{"formula": "orthorhombic AuRbTe", "sg": "Pmma, No. 51", "xc": "r2SCAN meta-GGA", "density [g/cm³]": 5.76, "energy above competing phases [meV/atom]": 12, "cohesive energy [eV/atom]": 2.92}
{"formula": "Hf3TeSe2S3", "sg": "Cc", "xc": "r²SCAN+rVV10", "density [g/cm³]": 6.59, "cohesive energy [eV/atom]": 5.70}
{"formula": "cinnabar HgTe", "sg": "P3121", "measured": "HgTe (F-43m): density = 8.17 g/cm³, cohesive energy = 295 kJ/mol, or 1.53 eV per atom (heats of formation)", "xc": "r2SCAN meta-GGA", "density [g/cm³]": 8.32, "energy above competing phases [meV/atom]": 34, "cohesive energy [eV/atom]": 1.53}
{"formula": "cubic ScBiBa2O6", "sg": "Fm-3m, No. 225", "xc": "r²SCAN+rVV10", "density [g/cm³]": 7.11, "energy above competing phases [meV/atom]": -113, "cohesive energy [eV/atom]": 5.59}